DFT results

## AlAu2 [No. 11]
r2SCAN meta-GGA results
E_form: -0.31 eV per atom
measured: AlAu2 (γ): formation enthalpy -104.7 kJ/mol

## C16H12O9 [P-1]
r²SCAN+rVV10 results
E_form: -0.53 eV per atom

## Sc2Cu2In [P4/mbm]
r2SCAN meta-GGA results
E_form: -0.42 eV per atom

## CuW2 [No. 140]
r2SCAN meta-GGA results
E_form: 0.40 eV per atom

## Cu7Al [Fm-3m]
DFT (PBEsol) results
E_form: -0.10 eV per atom

## HfGe [No. 63]
r²SCAN-L results
E_form: -0.57 eV per atom

## InSeH [No. 6]
r²SCAN+D3(BJ) results
E_form: -0.43 eV per atom

## phenacite-type dilithium tungstate
HSEsol results
E_form: -2.30 eV per atom
measured: formation enthalpy -1604 kJ/mol (trigonal)